According to DFT (r2SCAN), orthorhombic Th₂B₂C₃ (Pnnm) has a 6d-projected local density of states at the Fermi level per eV per thorium atom of 0.18, a 5f-projected local density of states at the Fermi level per eV per thorium atom of 0.12, a 2p-projected local density of states at the Fermi level per eV per boron atom of 0.12 and a 2p-projected local density of states at the Fermi level per eV per carbon atom of 0.12.
At the DFT (r2SCAN) level, monoclinic Gd(TeO₃)F (P2₁/m) shows an electron effective mass of 1.50 m_0.
According to DFT (LDA), the (11-20) surface of MoZnInF6 (P312) (8.2 Å film) has a total magnetic moment per atom of 0.33 μ_B/atom.
According to r2SCAN+rVV10, InN(112̄0)/BiInO₃(110) has an interfacial work of separation of 1.27 J/m², a shortest film–substrate distance of 2.09 Å and a dipole-induced potential shift at the interface of -0.0412 eV.
At the DFT (r2SCAN) level, tetragonal Ca₂Zn₄Ga₃Ge (P4̄m2) shows a CIE L* of 79, an a* of -1, a CIE b* of 1 and a CIELAB chroma C* of 1.
At the SevenNet-l3i5 (machine-learned potential) level, orthorhombic BaSrTi₂O₆ (Pmm2) ((1,1) superlattice) shows a volume of 12.9 Å³ per atom.
At the DFT (r2SCAN) level, orthorhombic SrLa₂O₄ (Cmcm) (remark: has imaginary modes) shows a phonon ω_min (imaginary modes negative) of -34 cm-1, a highest lattice vibrational frequency of 529 cm-1 and a highest long-wavelength LO phonon frequency ωLO of 529 cm-1.
At the DFT (r2SCAN) level, rhombohedral Zn₃Al₂Se₆ (R3) shows a largest component of the Pockels tensor of 1.87 pm/V, a max. electro-optic FOM (n³r) of 26.8 pm/V and a highest n³r normalized by the relative permittivity in the field direction of 2.91 pm/V.